Calculated properties

We ran the Wannier-Mott model (on r2SCAN's masses and permittivity) on Sr2Mg7As6 (P-3m1) and found that its exciton Bohr radius (Wannier-Mott model) is 41.9 Å and its Wannier-Mott exciton binding energy is 0.022 eV.
We ran the Wannier-Mott model (on r2SCAN's masses and permittivity) on Li₂CaC (Fm3̄m) and found that its exciton Bohr radius (Wannier-Mott model) is 64.2 Å and its Wannier-Mott exciton binding energy is 0.010 eV.
We ran the Wannier-Mott model (on r2SCAN's masses and permittivity) on Ba₂PtCl₂ (P3̄m1) and found that its exciton Bohr radius (Wannier-Mott model) is 2.8 Å and its Wannier-Mott exciton binding energy is 0.585 eV.
When AgAlS₂ (silver aluminum sulfide) (P3m1) is calculated with the Wannier-Mott model (on r2SCAN's masses and permittivity), the exciton Bohr radius (Wannier-Mott model) is 20.3 Å and the Wannier-Mott exciton binding energy is 0.052 eV.
We ran the Wannier-Mott model (on r2SCAN's masses and permittivity) on Cu₂Ga₂Se₃S (Fmm2) and found that its exciton Bohr radius (Wannier-Mott model) is 80.9 Å and its Wannier-Mott exciton binding energy is 0.010 eV.
When chalcopyrite silver gallium sulfide (I4̄2d) is calculated with the Wannier-Mott model (on r2SCAN's masses and permittivity), the exciton Bohr radius (Wannier-Mott model) is 24.7 Å and the Wannier-Mott exciton binding energy is 0.047 eV.
We ran the Wannier-Mott model (on r2SCAN's masses and permittivity) on CuMo₃Te₃I (P1̄) and found that its exciton Bohr radius (Wannier-Mott model) is 15.8 Å and its Wannier-Mott exciton binding energy is 0.032 eV.
When Cu₂SiTe₂S (Cc) is calculated with the Wannier-Mott model (on r2SCAN's masses and permittivity), the exciton Bohr radius (Wannier-Mott model) is 48.4 Å and the Wannier-Mott exciton binding energy is 0.010 eV.
When Cu₂MgGeTe₄ (Pmn2₁) is calculated with the Wannier-Mott model (on r2SCAN's masses and permittivity), the exciton Bohr radius (Wannier-Mott model) is 73.2 Å and the Wannier-Mott exciton binding energy is 0.009 eV.
When γ′-GaSe (R-3m) is calculated with the Wannier-Mott model (on r2SCAN's masses and permittivity), the exciton Bohr radius (Wannier-Mott model) is 21.6 Å and the Wannier-Mott exciton binding energy is 0.059 eV.
When NiSe₆Br₂ (P1̄) is calculated with the Wannier-Mott model (on r2SCAN's masses and permittivity), the exciton Bohr radius (Wannier-Mott model) is 7.3 Å and the Wannier-Mott exciton binding energy is 0.128 eV.
When AgP₂ (silver diphosphide) (P2₁/c) is calculated with the Wannier-Mott model (on r2SCAN's masses and permittivity), the exciton Bohr radius (Wannier-Mott model) is 19.7 Å and the Wannier-Mott exciton binding energy is 0.031 eV.